Computed values

When CrTi₄N₅ (space group #139) is calculated with r2SCAN, the incompressibility is 287 GPa.
When Ga2SiS (space group I-42d) is calculated with r2SCAN, the C11 is 104 GPa, the C12 is 54.7 GPa, the C13 is 48.3 GPa, the C33 is 110 GPa, the C44 is 51.4 GPa and the C66 is 56.2 GPa.